Within r2SCAN0, linnaeite (Co₃S₄) (remark: in its own antiferromagnetic order) is found to have a total magnetic moment of 0.00 μB/formula unit.
K₄GeSe₄ (P4̄3m, No. 215) was studied in HSEsol, where its total magnetic moment equals 0.00 μB/formula unit.
uranium tin sulfide (USnS) (P4/nmm, No. 129) was studied in rVV10 (remark: another spin order may be lower), where its total magnetic moment equals 2.42 μB/formula unit.
Within DFT-PBEsol, dysprosium oxide (Dy₂O₃) (R3̄m, No. 166) (remark: 4f moments left out) is found to have a total magnetic moment of 0.00 μB/formula unit.